Compound	Method	Remark	Result
zinc-blende AlSb(110) on top of zinc-blende ZnTe(110)	DFT-HSE06	this method missed its lab check	conduction band discontinuity ΔE_c (positive if higher in AlSb) 0.05 eV
R3m Sb2TeSe2(0001) on F-43m ZnTe(110)	r²SCAN+rVV10 with HSE06 band edges	-	conduction band discontinuity ΔE_c (positive if higher in Sb2TeSe2) -1.10 eV
zinc-blende BeTe(110) on top of tetragonal CuAlSe2(110)	r²SCAN+rVV10	this method missed its lab check	conduction band discontinuity ΔE_c (positive if higher in BeTe) 0.70 eV